Computed values

Crystal & Symmetry & Method & Remark & Result \\
\hline
TaVO5 & P21/m & r²SCAN & - & unit-cell volume (14 atoms) 180.7 Å³ \\
InMg$_5$ & P4/mmm & LAK & - & unit-cell volume (Z = 1) 137.2 Å³ \\
Nb2CoAl3 & Cmmm & r²SCAN & doubtful & unit-cell volume 184.1 Å³; number of formula units Z 2 \\
Sr$_2$ZnO$_2$Br$_2$ & C2/m & LDA & - & unit-cell volume 285.0 Å³; number of atoms in the cell 14 \\
Sc4SiTe2Se & P2/m & r²SCAN & - & unit-cell volume 183.8 Å³; number of formula units Z 1; volume per atom 22.97 Å³ \\
TiZr2N3 & P-3m1 & GGA-PBE & - & unit-cell volume (6 atoms) 67.79 Å³; volume per atom 11.30 Å³ \\
LuMgHf$_2$N$_4$ & Imma & r²SCAN & - & unit-cell volume 377.3 Å³; number of atoms in the cell 32; volume per atom 11.79 Å³ \\
LaPtIrP$_2$ & I$\bar{4}$m2 & vdW-DF-cx & - & unit-cell volume (Z = 2) 175.0 Å³ \\
Al2S3 & R-3c & GGA-PBE & - & unit-cell volume (hexagonal axes, Z = 6) 525.6 Å³ \\
BaZrS3 & I4/mcm & GGA-PBEsol & - & unit-cell volume 483.2 Å³; number of formula units Z 4 \\
Sr$_2$HfTiO$_6$ & P4/mmm & MACE-MPA-0 (machine-learned potential) & - & unit-cell volume 132.8 Å³; number of atoms in the cell 10 \\
FrK$_2$I$_2$Br & Cm & PET-MAD-S 1.6 (machine-learned potential) & - & unit-cell volume (24 atoms) 1130 Å³ \\
C$_4$H$_{10}$N$_2$O$_4$ & P2$_1$2$_1$2$_1$ & HSE06+D3(BJ) & - & unit-cell volume 627.0 Å³; number of formula units Z 4; volume per atom 7.838 Å³ \\
CaYIn2Te4 & P2/m & r2SCAN+rVV10 & - & unit-cell volume 257.0 Å³; number of formula units Z 1 \\
Cs4Na2SbP & P-6m2 & PBEsol+D3(BJ) & - & unit-cell volume 296.2 Å³; number of atoms in the cell 8 \\
Ti$_4$SiN$_3$ & P6$_3$/mmc & r²SCAN & - & unit-cell volume (16 atoms) 174.1 Å³ \\
ScInTe2 & R-3m & GGA-PBEsol & - & unit-cell volume (hexagonal axes, 12 atoms) 348.0 Å³ \\
NiPtCuAl$_3$ & Pmm2 & PET-OMat-S (machine-learned potential) & - & unit-cell volume (6 atoms) 97.69 Å³; volume per atom 16.28 Å³ \\
Al$_3$As$_2$Bi & Imm2 & GGA-PBEsol & - & unit-cell volume 306.2 Å³; number of atoms in the cell 12; volume per atom 25.51 Å³ \\
O1-NiO2 & P-3m1 & rVV10 & doubtful: it relaxed to a cell whose proportions differ from the given one's by over 8% & unit-cell volume 29.97 Å³; number of atoms in the cell 3; volume per atom 9.990 Å³ \\
Si2Ge5C & P3m1 & MACE-MPA-0 (machine-learned potential) & - & unit-cell volume 158.6 Å³; number of atoms in the cell 8 \\
SrRh2As2 & I4/mmm & r²SCAN & - & unit-cell volume 199.1 Å³; number of atoms in the cell 10 \\
Cs$_3$TaTe$_4$ & R3c & GGA-PBE & - & unit-cell volume (hexagonal axes, 48 atoms) 2411 Å³ \\
Ag2CdSiS3Te & Cm & GGA-PBEsol & - & unit-cell volume 373.9 Å³; number of formula units Z 2 \\